Calculated properties

Task: estimate the PET-OMat-S (machine-learned potential) result for Ir<sub>3</sub>Ga (#225).
Answer: cell volume 237.8 Å³ and number of atoms in the cell 16

Task: estimate the DFT (PBEsol) result for TaTiW<sub>8</sub> (#2).
Answer: cell volume (10 atoms) 157.8 Å³

Q: What does r2SCAN meta-GGA give for NbPt3 (I4/mmm)?
A: The cell volume is 125.1 Å³, the number of atoms in the cell is 8 and the volume per atom is 15.64 Å³.

Q: What does PBE+D3(BJ) give for In<sub>2</sub>SeS (#8)?
A: The unit cell volume (24 atoms) is 660.7 Å³.